Computed values

Task: estimate the N12 result for orthorhombic Al2GaIn3Sb6 (No. 25).
Answer: volume of the conventional unit cell 378.7 Å³ and number of formula units Z 1

Task: estimate the r2SCAN+rVV10 result for monoclinic PbCo (No. 12).
Answer: volume of the conventional unit cell 281.0 Å³ and number of atoms in the cell 16

Task: estimate the PET-OMAD-S (machine-learned potential) result for D0a TiCu3.
Answer: volume of the conventional unit cell (Z = 2) 99.34 Å³

Q: What does DFT-r2SCAN give for trigonal Ge2Te3 (No. 162)?
A: The volume of the conventional unit cell is 308.3 Å³, the number of atoms in the cell is 10 and the volume per atom is 30.83 Å³.